DFT results

formula	space group	system	method	remark	result
SnTa2Te5Se	Cm	-	optB88-vdW	-	DOS near EF (about ±0.2 eV) 0.456 states/eV per atom
strontium indium rhodium oxide Sr3InRhO6	R-3c	hole transport	r2SCAN + spin-orbit coupling	-	Seebeck coefficient (1e+18 cm⁻³ doping, 900 K) 819 μV K⁻¹; Seebeck coefficient (1e+19 cm⁻³ doping, 900 K) 621 μV K⁻¹; Seebeck coefficient (1e+20 cm⁻³ doping, 900 K) 422 μV K⁻¹; Seebeck coefficient (1e+21 cm⁻³ doping, 900 K) 223 μV K⁻¹
monolayer arsenene on Bi(0001)	-	-	r2SCAN+rVV10 with HSE06 band edges	this method failed a lab check: a barrier's change between two contacts, against spectra	Schottky barrier to the conduction band 0.528 eV; Schottky barrier to the valence band 1.577 eV
Co2SnP	Pmmn	-	DFT (r2SCAN)	-	DOS(EF) 0.42 per eV per atom
rhombohedral B4C	R-3m	-	r2SCAN + spin-orbit coupling	-	undoped Seebeck coefficient α at 900 K (scattering rate ∝ DOS) 536 μV K⁻¹
monoclinic AgO	-	-	DFT (r2SCAN)	-	ε∞ 19.6; ionic dielectric constant 4.07; real part of the refractive index 4.43; birefringence 2.189; reflectance R (hν < Eg) 0.399; αe 5.56 Å³ per formula unit
CoSbS	Pbca	-	r2SCAN shifted to the HSE06 gap	-	na(589 nm) 5.60; refractive index along the b axis at 589 nm 5.28; RI at 589 nm (along c) 5.91
CaPt2Al intermetallic	P63/mmc	-	DFT (r2SCAN)	-	average partial charge on calcium by Bader partitioning 1.42 e; average partial charge on platinum by Bader partitioning -1.68 e; average partial charge on aluminum by Bader partitioning 1.94 e
C22H24N2O18	P-1	-	r2SCAN+rVV10	-	minimum hydrogen–oxygen bond distance d_min 0.98 Å; minimum hydrogen–nitrogen bond distance d_min 1.03 Å; minimum carbon–hydrogen bond distance d_min 1.08 Å; minimum carbon–oxygen bond distance d_min 1.22 Å; minimum C–C interatomic distance 1.39 Å
MgRhCuGa intermetallic	Pmmm	-	DFT (r2SCAN)	-	ε2^inter(0.5 eV) 37; ε2^inter(0.75 eV) 25; ε2^inter(1 eV) 22; ε2^inter(1.25 eV) 14; ε2^inter(1.5 eV) 8.8; ε2^inter(2 eV) 6.3
cesium lead sulfide Cs5PbS4	Pmmn	-	r2SCAN+rVV10	-	principal component of the electric field gradient at the lead site 5.44 ×10²¹ V/m²; asymmetry parameter η of the Pb EFG tensor 0.38
La2AsTe	P4/mmm	with the lattice vectors of La2AsSe	N12	-	lowest zone-center optical phonon frequency (negative if imaginary) 66.51 1/cm